BaAu<sub>2</sub>SnS<sub>4</sub> in I222, T = 300 K | r2SCAN+rVV10 | κ<sub>L</sub> along a in a single 100 nm grain 1.4 W/m·K | single-grain lattice thermal conductivity κ<sub>l</sub> (b axis, 100 nm grain) 0.51 W/m·K | lattice thermal conductivity along the c axis within a single 100 nm grain 0.93 W/m·K
zhangpeishanite (BaClF), T = 600 K | DFT-r2SCAN | κ<sub>L</sub> along a in a single 100 nm grain 1.4 W/m·K | single-grain lattice thermal conductivity κ<sub>l</sub> (b axis, 100 nm grain) 1.4 W/m·K | lattice thermal conductivity along the c axis within a single 100 nm grain 0.92 W/m·K